Calculations on electrons as charge carriers in ZnBa₂As₂ (Ibam) with r2SCAN + spin-orbit coupling (remark: The undoped crystal's own electrons and holes change the coefficient by 10 μV/K or more up to 10¹⁹ per cm³ at 900 K, and the second set's often at heavier doping and lower temperature too. Those values hang on the gap, and on giving electrons and holes the same relaxation time. r2SCAN usually makes a gap too narrow. HSE06 gives these bands a gap of 1.11 eV) yield a maximum power factor divided by relaxation time at 300 K of 9.8 ×10¹⁰ W/(m K² s), a maximum power factor divided by relaxation time at 600 K of 33 ×10¹⁰ W/(m K² s) and a maximum power factor divided by relaxation time at 900 K of 58 ×10¹⁰ W/(m K² s).
With r²SCAN, we obtain for the (100) surface of CsHgAlTe3 (P21/c) a surface formation energy of 0.13 J/m².